Calculated properties

We ran r²SCAN on MnNiCuIn [F-43m] and found that its energy above hull is 55 meV/atom, its cohesive energy is 3.67 eV/atom, its states at Fermi level is 0.43 per eV per atom, its unenhanced Sommerfeld coefficient is 4.04 mJ/(mol K²) and its density is 8.57 g/cm³.
We ran r²SCAN on MgCu4In [No. 216] and found that its vibrational entropy (50 K) is 21.0 J/(mol K), its vibrational entropy (100 K) is 71.4 J/(mol K), its vibrational entropy (200 K) is 153.6 J/(mol K), its vibrational entropy (298 K) is 208.8 J/(mol K), its vibrational entropy (600 K) is 310.2 J/(mol K) and its vibrational entropy (1000 K) is 385.8 J/(mol K).
We ran r²SCAN on Ta3FeB7 [No. 63] and found that its energy above hull is 51 meV/atom, its cohesive energy is 7.15 eV/atom, its states at Fermi level is 0.22 per eV per atom, its unenhanced Sommerfeld coefficient is 5.8 mJ/(mol K²), its density is 11.4 g/cm³ and its formation energy with spin-orbit coupling is -0.607 eV/atom.
We ran r²SCAN on MgCuAu4 [No. 12] and found that its energy above hull is 39 meV/atom, its cohesive energy is 3.47 eV/atom, its states at Fermi level is 0.28 per eV per atom, its unenhanced Sommerfeld coefficient is 3.96 mJ/(mol K²), its density is 14.72 g/cm³ and its formation energy with spin-orbit coupling is -0.256 eV/atom.
When Y5Mg2Ni2 [No. 64] is calculated with r²SCAN, the energy above hull is 94 meV/atom, the cohesive energy is 3.83 eV/atom, the states at Fermi level is 0.78 per eV per atom, the unenhanced Sommerfeld coefficient is 16.56 mJ/(mol K²) and the density is 4.40 g/cm³.
We ran r2SCAN+U on ZnCoCr4O8 [No. 216] and found that its vibrational entropy (50 K) is 7 J/(mol K), its vibrational entropy (100 K) is 36 J/(mol K), its vibrational entropy (200 K) is 123 J/(mol K), its vibrational entropy (298 K) is 211 J/(mol K), its vibrational entropy (600 K) is 416 J/(mol K) and its vibrational entropy (1000 K) is 584 J/(mol K).
When La6CoAg2 [No. 14] is calculated with r²SCAN, the energy above hull is 42 meV/atom, the cohesive energy is 3.89 eV/atom, the states at Fermi level is 0.94 per eV per atom, the unenhanced Sommerfeld coefficient is 19.98 mJ/(mol K²) and the density is 6.47 g/cm³.
We ran PBEsol+DMFT on LaNi [No. 12] and found that its electronic heat capacity coefficient γ is 6.492 mJ/(mol K²). Experiment gives LaNi (Cmcm) a Sommerfeld coefficient of 5 mJ/(mol K²).